- Sc₃S₂ [R3̄m, #166]: HISS near-Fermi-level density of states (DOS, window half-width ≈ 0.2 eV) 0.526 states/eV per atom
- NaMoF₆ [Fm3̄m, #225]: r2SCAN (remark: doubtful: the average over energy may be far from the value at the Fermi level itself, and can even change the other way) near-Fermi-level density of states (DOS, window half-width ≈ 0.2 eV) 0.974 states/eV per atom
- HfZrCo₂Zn [Imm2, #44], +2.25% uniaxial strain along [010], other dimensions held: HSE06 near-Fermi-level density of states (DOS, window half-width ≈ 0.2 eV) 0.537 states/eV per atom, E(ε) − E(0) 6.384 meV per atom, stress along the uniaxial loading direction (positive for tension) 5.773 GPa
- SrMgZnGa2 [I-4m2], at 2 GPa: WC near-Fermi-level density of states (DOS, window half-width ≈ 0.2 eV) 0.419 states/eV per atom
- BaRhIrSn2 [P4/nmm]: MS-B86bl (remark: doubtful: the k-mesh, or the interpolation on it, may be too coarse) near-Fermi-level density of states (DOS, window half-width ≈ 0.2 eV) 0.651 states/eV per atom
- YFeC₂ [Amm2, #38]: SOGGA11 near-Fermi-level density of states (DOS, window half-width ≈ 0.2 eV) 0.627 states/eV per atom, average v_F 1.973 10⁵ m/s, spin polarization around the Fermi energy -19.09 %, largest local magnetic moment (spin contribution) 0.680 μ_B
- WRh [P4/mmm, #123]: PBEsol near-Fermi-level density of states (DOS, window half-width ≈ 0.2 eV) 0.483 states/eV per atom, average v_F 7.339 10⁵ m/s, isotropic shear modulus μ (Hill approximation) 170.4 GPa, Young's modulus (Voigt–Reuss–Hill average) 435.0 GPa, elastic stiffness constant C11 651.3 GPa, elastic stiffness constant C12 107.0 GPa
- Ta₄AlSn [I422, #97]: HSE06 near-Fermi-level density of states (DOS, window half-width ≈ 0.2 eV) 0.488 states/eV per atom
- FeCoNi2 [P4/mmm], -2% biaxial strain in the (001) plane: LDA near-Fermi-level density of states (DOS, window half-width ≈ 0.2 eV) 0.779 states/eV per atom, average v_F 3.244 10⁵ m/s, spin polarization around the Fermi energy -28.22 %, largest local magnetic moment (spin contribution) 2.459 μ_B, E(ε) − E(0) 10.64 meV per atom, average in-plane stress (tensile positive) -8.603 GPa
- HfCo₄Ge₃ [I4/mmm, #139]: PBEsol near-Fermi-level density of states (DOS, window half-width ≈ 0.2 eV) 0.530 states/eV per atom, spin polarization around the Fermi energy 7.03 %, isotropic shear modulus μ (Hill approximation) 57.17 GPa, Young's modulus (Voigt–Reuss–Hill average) 156.1 GPa, elastic stiffness constant C11 274.5 GPa, elastic stiffness constant C12 150.4 GPa
- Mn₂Hf₂CSi₂ [I4/mmm, #139]: HSE06 near-Fermi-level density of states (DOS, window half-width ≈ 0.2 eV) 0.341 states/eV per atom, spin polarization around the Fermi energy -32.95 %, largest local magnetic moment (spin contribution) 3.413 μ_B
- MgTiCuIn [P4mm, #99]: AM05 near-Fermi-level density of states (DOS, window half-width ≈ 0.2 eV) 0.789 states/eV per atom, average v_F 2.700 10⁵ m/s
- La₄AgAuSi₄ [Cm, #8]: PBEsol near-Fermi-level density of states (DOS, window half-width ≈ 0.2 eV) 0.640 states/eV per atom
- MoFe₂Pt [I4̄m2, #119]: PBEsol (remark: doubtful) near-Fermi-level density of states (DOS, window half-width ≈ 0.2 eV) 0.868 states/eV per atom, average v_F 3.471 10⁵ m/s, spin polarization around the Fermi energy -26.63 %, largest local magnetic moment (spin contribution) 2.031 μ_B, MAE per atom (> 0 for easy axis) -0.208 meV per atom, E_MCA/V (easy axis positive) -2.591 MJ/m³
- Ti₃Au [P4/mmm, #123], +2% biaxial strain in the (001) plane, other dimensions held: WC near-Fermi-level density of states (DOS, window half-width ≈ 0.2 eV) 1.094 states/eV per atom, average v_F 1.969 10⁵ m/s
- YRhAuIn [Pmmm, #47]: HSE06 near-Fermi-level density of states (DOS, window half-width ≈ 0.2 eV) 0.368 states/eV per atom, average v_F 7.368 10⁵ m/s